Computed values

With r2SCAN+rVV10 shifted to the HSE06 gap, we obtain for KCu2TeCl8 [P-1] a calculated onset above band gap of 0.01 eV, an onset of direct absorption at 10 per μm of 0.95 eV, a direct absorption at 589 nm of 2.2 per μm and an efficiency of an ideal solar cell 0.5 μm thick by direct absorption of 26.1 %.
Calculations on Lu3Y13O24 [No. 5] with r²SCAN yield a largest Pockels coefficient of 0.22 pm/V, a largest n3r of 1.65 pm/V and a largest n3r over the permittivity along the field of 0.13 pm/V.
With SCAN+rVV10, we obtain for the neutral I vacancy (VI) (site 2 of 2) in silver monoiodide [No. 186] (cell size N_atoms = 32) (remark: doubtful: the moment doesn't fit the electron count, so bands are partly filled on this k-mesh) a net spin moment of the cell of 0.778 μB and a largest spin moment on one atom of 0.071 μB.
Calculations on Au3SnSb [No. 11] with r2SCAN+rVV10 yield an absorption of a small sphere in water (400 to 700 nm) of 15 μm²/μm³ and an absorption of a small sphere in water (700 to 1350 nm) of 5.1 μm²/μm³.
Calculations on In4N3As [Pm] with GFN1-xTB (tight binding) (remark: without LO-TO splitting) yield a highest zone-center phonon frequency of 425 cm⁻¹.
With r2SCAN+rVV10, we obtain for Sr2MgZnBi4 [No. 119] a states at the Fermi level per eV per atom of its element (Sr 4d) of 0.25, a states at the Fermi level per eV per atom of its element (Zn 3d) of 0.001, a states at the Fermi level per eV per atom of its element (Bi 6s) of 0.007 and a states at the Fermi level per eV per atom of its element (Bi 6p) of 0.21.
Calculations on La7PCl12 [R-3] with r2SCAN+rVV10 yield a nearest neighbours (La–P) of 2.77 Å and a nearest neighbours (La–Cl) of 2.85 Å.
With r2SCAN+rVV10, we obtain for AuBi3 [No. 11] a mean Bader charge (Au) of -0.70 e and a mean Bader charge (Bi) of 0.23 e.
With r2SCAN+U, we obtain for BaCuAs2O7 [No. 14] a formation energy of -1.83 eV per atom.
With r2SCANh, we obtain for potassium mercuricyanide [No. 227] a bulk modulus of 17 GPa.
Calculations on rubidium astatide [No. 225] with r2SCAN+rVV10 yield a volume of 52.1 Å³ per atom.
With LDA, we obtain for HfSi3C4 [No. 38] (remark: doubtful: it includes the strain energy of another functional's geometry) a formation energy of -0.03 eV per atom.
Calculations on ordered Hf0.8Ti0.2C [No. 87] with the Boltzmann equation for a metal (on r2SCAN's electron-phonon coupling, with PBEsol's spin-orbit correction) yield a mean free path of electrons at 300 K in r2SCAN, with any correction for spin-orbit coupling of 20.9 nm, a phonon-limited resistivity at 300 K in r2SCAN, with any correction for spin-orbit coupling of 17.22 μΩ cm, a resistivity at 300 K of a square wire 8 nm wide in r2SCAN, with any correction for spin-orbit coupling of 45.0 μΩ cm, a Drude lifetime of the electrons at 300 K in r2SCAN, with any correction for spin-orbit coupling of 25.3 fs, a ratio of the highest to the lowest resistivity by direction of 1.05 and a phonon-limited resistivity at 300 K along the best direction of 16.96 μΩ cm.
Calculations on MgHfAs2 [No. 160] with PBEsol yield a density of states within about 0.4 eV of the Fermi level of 0.256 states/eV per atom.
With PBEsol, we obtain for InBSb2 [No. 115] (-0.8% [001] uniaxial strain) a mean transverse strain of 0.283 %.
Calculations on NaCeSn2Cl8 [No. 2] with HSE06 yield a sizes of the largest moments within atomic spheres (Ce) of 0.98 μB.
With r²SCAN, we obtain for CuCoPtS4 [No. 74] (T = 600 K) a cubic forces at classical thermal displacements percent of harmonic of 20, a four phonon percent of heat carrying phonons scattering of 11 and a tunnelling percent of conductivity of 2.
With r2SCAN+rVV10, we obtain for Ba2Sc2Ge2O [No. 139] a shear modulus of 34.7 GPa, a Young's modulus of 82.9 GPa, a Poisson ratio of 0.20, a density of 5.10 g/cm³, a hydrostatic bulk modulus of 41.0 GPa and a universal anisotropy index of 1.7.
With HSE06, we obtain for Al in place of Ge at the interface of GaAs on Ge(001) (1.55×10¹⁴ per cm²) an energy relative to the main interface site (in place of Ge, in the interior of Ge) of 0.72 eV and an energy relative to the main interface site (in place of Ge, in the first atomic layer of Ge) of 0.00 eV.
Calculations on Cs2TbYS4 [No. 164] with r2SCAN+rVV10 yield a formation energy of -2.18 eV per atom.
Calculations on Ni5Si [Cmmm] with r²SCAN yield a net magnetic moment of 0.31 μB per atom.
With r²SCAN, we obtain for Na4Tb3ScS8 [R-3m] a volume of 22.2 Å³ per atom.
With r2SCAN + spin-orbit coupling, we obtain for β-yttrium sulfofluoride a valence spin splitting of 0.00 meV, a valence spin splitting coefficient α of 0.00 eV Å, a conduction spin splitting of 0.00 meV and a conduction spin splitting coefficient α of 0.00 eV Å.
Calculations on Tl2GeF4 [No. 42] with HSE06 yield a calculated band gap of 3.52 eV.